First-principles data

ordered SrTe0.75Se1.25 (No. 1) by DFT-r2SCAN -> cell volume (12 atoms) 387.7 Å³